First-principles data

diamond cubic Si (Fd-3m), Ge on Si's site next to interstitial C
functional: r²SCAN
binding energy Eb (Ge_Si⁰ + C_i⁺¹ → (Ge_Si-C_i)⁺¹, positive = bound): 0.08 eV
binding energy Eb (Ge_Si⁰ + C_i⁰ → (Ge_Si-C_i)⁰, positive = bound): 0.08 eV
binding energy Eb (Ge_Si⁰ + C_i⁻¹ → (Ge_Si-C_i)⁻¹, positive = bound): 0.07 eV

2H-MoS2 (P63/mmc), Cl on S's site next to Ta on Mo's site
functional: HSE
binding energy Eb (p-type limit, EF = Ev, positive = bound): 0.68 eV
binding energy Eb (EF = Ev + Eg/2, positive = bound): 0.68 eV
binding energy Eb (n-type limit, EF = Ec, positive = bound): 0.20 eV
binding energy Eb (neutral defects, positive = bound): 1.57 eV

gallium antimonide (GaSb), Ga–H complex (Ga_Sb–H_i)
functional: r²SCAN
binding energy Eb (Ga_Sb⁻² + H_i⁺¹ → (Ga_Sb-H_i)⁻¹, positive = bound): 1.37 eV

sinoite (Si2N2O), F–O complex (F_O–O_N)
functional: r²SCAN
binding energy Eb (F_O⁺¹ + O_N⁺¹ → (F_O-O_N)⁺², positive = bound): -0.60 eV
binding energy Eb (F_O⁻¹ + O_N⁺¹ → (F_O-O_N)⁰, positive = bound): 1.98 eV
binding energy Eb (F_O⁻¹ + O_N⁻¹ → (F_O-O_N)⁻², positive = bound): 0.35 eV

quartz (SiO2) (P3_221), Mg–Cu complex (Mg_Si–Cu_i)
functional: HSE
remark: Mg_Si–Cu_i can rearrange into a lower defect; the host may rearrange around Mg_Si(+1); a lower state of Mg_Si(+1) may be missing
binding energy Eb (p-type limit, EF = Ev, positive = bound): 0.76 eV

aluminum nitride (AlN), C–vacancy complex (C_N–V_Al)
functional: HSE
remark: C_N–v_Al(+4) can rearrange into a lower defect; C_N–v_Al(+4) may not be converged; C_N–v_Al can rearrange into a lower defect; v_Al can rearrange into a lower defect
binding energy Eb (C_N⁺³ + V_Al⁺¹ → (C_N-V_Al)⁺⁴, positive = bound): 7.17 eV

alpha-Al2O3, C–Ge complex (C_Al–Ge_Al)
functional: HSE
remark: C_Al–Ge_Al(-6) has rearranged away from the named sites; some electrons of C_Al–Ge_Al(-6) may be the host's own; C_Al–Ge_Al(-6) may not be converged; the host may rearrange around C_Al(-3); some electrons of Ge_Al(-3) may be the host's own
binding energy Eb (C_Al⁻³ + Ge_Al⁻³ → (C_Al-Ge_Al)⁻⁶, positive = bound): 1.72 eV

gallium nitride (GaN), B–Li complex (B_Ga–Li_Ga)
functional: r²SCAN
binding energy Eb (B_Ga⁰ + Li_Ga⁰ → (B_Ga-Li_Ga)⁰, positive = bound): 0.32 eV
binding energy Eb (B_Ga⁰ + Li_Ga⁻¹ → (B_Ga-Li_Ga)⁻¹, positive = bound): 0.35 eV
binding energy Eb (B_Ga⁰ + Li_Ga⁻² → (B_Ga-Li_Ga)⁻², positive = bound): 0.19 eV

monoclinic HfO2 (P2_1/c), C–Sr complex (C_O–Sr_Hf)
functional: r²SCAN
remark: the host may rearrange around C_O–Sr_Hf(+1)
binding energy Eb (C_O⁺³ + Sr_Hf⁻² → (C_O-Sr_Hf)⁺¹, positive = bound): 2.01 eV

hexagonal La2O3 (P-3m1), Zr–vacancy complex (Zr_La–V_La)
functional: r²SCAN
remark: the host may rearrange around Zr_La–v_La(0); the host may rearrange around v_La(-1)
binding energy Eb (Zr_La⁺¹ + V_La⁻¹ → (Zr_La-V_La)⁰, positive = bound): 0.91 eV

cuprite Cu2O, Cl–Zn complex (Cl_O–Zn_Cu)
functional: r²SCAN
remark: the host may rearrange around Cl_O(-1)
binding energy Eb (Cl_O⁻¹ + Zn_Cu⁺¹ → (Cl_O-Zn_Cu)⁰, positive = bound): 0.85 eV

beta-Si3N4 (P6_3/m), Ge–P complex (Ge_Si–P_Si)
functional: PBE0
remark: Ge_Si–P_Si(-5) has rearranged away from the named sites; some electrons of Ge_Si–P_Si(-5) may be the host's own; Ge_Si–P_Si(-5) may not be converged; some electrons of P_Si(-3) may be the host's own
binding energy Eb (Ge_Si⁻² + P_Si⁻³ → (Ge_Si-P_Si)⁻⁵, positive = bound): -1.58 eV